{"compound": "A15 Mo3Al", "method": "PBEsol+DMFT", "Sommerfeld coefficient γ [mJ/(mol K²)]": 4.412}
{"compound": "LaCoAl4Si2", "space_group": "P4/mmm", "method": "DFT (r2SCAN)", "E above hull [meV/atom]": 0.0, "cohesive energy per atom [eV per atom]": 4.53, "total density of states (TDOS) at EF [per eV per atom]": 0.22, "band-structure Sommerfeld coefficient γ_band [mJ/(mol K²)]": 4.08, "crystallographic density Dx [g cm⁻³]": 4.33}
{"compound": "NbRu6In5", "space_group": "Cmmm, #65", "method": "DFT (r2SCAN)", "E above hull [meV/atom]": 105, "cohesive energy per atom [eV per atom]": 4.81, "total density of states (TDOS) at EF [per eV per atom]": 0.62, "band-structure Sommerfeld coefficient γ_band [mJ/(mol K²)]": 17.5, "crystallographic density Dx [g cm⁻³]": 10.85}
{"compound": "Mg2GeSe4", "space_group": "I-42m, #121", "method": "r2SCAN+rVV10", "S_vib at 50 K [J/(mol K)]": 37.1, "S_vib at 100 K [J/(mol K)]": 92.4, "S_vib at 200 K [J/(mol K)]": 181.3, "S_vib at 298 K [J/(mol K)]": 243.6, "S_vib at 600 K [J/(mol K)]": 360.5, "S_vib at 1000 K [J/(mol K)]": 448.7}
{"compound": "Ba2MgPd4In3", "space_group": "P-4m2", "method": "DFT (r2SCAN)", "E above hull [meV/atom]": 42, "cohesive energy per atom [eV per atom]": 3.59, "total density of states (TDOS) at EF [per eV per atom]": 0.55, "band-structure Sommerfeld coefficient γ_band [mJ/(mol K²)]": 13.0, "crystallographic density Dx [g cm⁻³]": 7.23}
{"compound": "Rh6ZnIn5", "space_group": "Cmmm, #65", "method": "DFT (r2SCAN)", "E above hull [meV/atom]": 0.0, "cohesive energy per atom [eV per atom]": 4.36, "total density of states (TDOS) at EF [per eV per atom]": 0.21, "band-structure Sommerfeld coefficient γ_band [mJ/(mol K²)]": 6.0, "crystallographic density Dx [g cm⁻³]": 10.92}
{"compound": "RhNi4", "space_group": "I4/m, #87", "system": "(110) surface plane, 4.0 Å film", "method": "PBEsol+DMFT", "Sommerfeld coefficient γ [mJ/(mol K²)]": 82.10}
{"compound": "Sr2CuZn5", "space_group": "Cmcm, #63", "method": "DFT (r2SCAN)", "E above hull [meV/atom]": 62, "cohesive energy per atom [eV per atom]": 2.03, "total density of states (TDOS) at EF [per eV per atom]": 0.48, "band-structure Sommerfeld coefficient γ_band [mJ/(mol K²)]": 9.04, "crystallographic density Dx [g cm⁻³]": 5.56}
{"compound": "non-crystalline Si0.65Na0.22Ba0.13Ox", "method": "r2SCAN+rVV10", "remark": "a learned potential made the glass", "lattice vibrational entropy at 300 K [k_B per atom]": 2.16, "zero point energy EZP [meV/atom]": 89.8}
{"compound": "MgB2O4", "space_group": "Pbcn, #60", "method": "r2SCAN, harmonic", "high-to-low edge ratio of the lowest-lying vibrational band gap at the r2SCAN level (1 if no gap opens)": 1.06, "E_ZPE (r2SCAN) [meV/atom]": 114.4, "entropy of lattice vibrations at 298 K at the r2SCAN level [J/(mol K)]": 91.0}
{"compound": "Ru3AgCu2", "space_group": "P3m1, #156", "method": "PBEsol+DMFT", "Sommerfeld coefficient γ [mJ/(mol K²)]": 23.112}
{"compound": "Ag3In2(PO4)3", "space_group": "C2/c", "method": "DFT (r2SCAN)", "S_vib at 50 K [J/(mol K)]": 64, "S_vib at 100 K [J/(mol K)]": 160, "S_vib at 200 K [J/(mol K)]": 324, "S_vib at 298 K [J/(mol K)]": 452, "S_vib at 600 K [J/(mol K)]": 732, "S_vib at 1000 K [J/(mol K)]": 968}
{"compound": "Ba2La3Si7", "space_group": "P-62m, #189", "method": "DFT (r2SCAN)", "E above hull [meV/atom]": 14, "cohesive energy per atom [eV per atom]": 4.71, "total density of states (TDOS) at EF [per eV per atom]": 0.52, "band-structure Sommerfeld coefficient γ_band [mJ/(mol K²)]": 14.6, "crystallographic density Dx [g cm⁻³]": 4.72}
{"compound": "MnCuAl2", "space_group": "P4/mmm, #123", "method": "DFT (r2SCAN)", "E above hull [meV/atom]": 0.0, "cohesive energy per atom [eV per atom]": 3.86, "total density of states (TDOS) at EF [per eV per atom]": 0.34, "band-structure Sommerfeld coefficient γ_band [mJ/(mol K²)]": 3.24, "crystallographic density Dx [g cm⁻³]": 5.39}
{"compound": "non-crystalline B-Ca-Si-O-N (cation ratio B:Ca:Si = 62:21:17, N/(N+O) = 0.32)", "method": "r2SCAN+rVV10", "remark": "a learned potential made the glass", "lattice vibrational entropy at 300 K [k_B per atom]": 1.59, "zero point energy EZP [meV/atom]": 116}
{"compound": "amorphous As13Te87", "method": "r2SCAN+rVV10", "remark": "a learned potential made the glass", "lattice vibrational entropy at 300 K [k_B per atom]": 6.11, "zero point energy EZP [meV/atom]": 17.1}